Computed values

Ti5Ge3 (No. 193); r2SCAN; lowest mode Grüneisen parameter among Γ-point phonons above 50 cm⁻¹: 0.61; mode Grüneisen parameter of the highest-frequency zone-center phonon: 1.61; pressure coefficient of the highest zone-center phonon frequency: 4.40 cm⁻¹ per GPa; frequency of the highest optical mode at q = 0 neglecting LO–TO splitting: 379 cm-1; dω/dP of the highest Raman-active mode: 3.51 cm⁻¹ per GPa; bulk modulus K under hydrostatic loading: 139 GPa